DFT results

formula; symmetry; functional; result
Sc2InC MAX phase; -; r²SCAN; M_tot per f.u. 0.00 μ_B
Fe3Ni2; No. 166; LDA; total spin moment 9.28 μB per formula unit
Mg2NF; No. 141; r²SCAN; total spin moment per formula unit 0.00 μB
Ni3SnN; No. 221; r²SCAN; magnetic moment 0.00 μB/formula unit
ZrAuAl2; P4/mmm; r²SCAN; magnetic moment per formula unit 0.00 μB
BaCoTe3; No. 194; r²SCAN; magnetic moment per formula unit 0.00 μB
La6AgIn2; No. 189; r²SCAN; total spin moment 0.81 μB/formula unit
LaNi2Ge2; No. 139; PBEsol; magnetic moment 0.00 μB/formula unit